Computed values

compound & space group & method & electron mobility μ_n in the solar cell [cm² V⁻¹ s⁻¹] & hole mobility μ_p in the solar cell [cm² V⁻¹ s⁻¹] \\
\hline
SbI2Cl & P1 & AMSET (on r2SCAN's bands) & 3.6 & 2.3 \\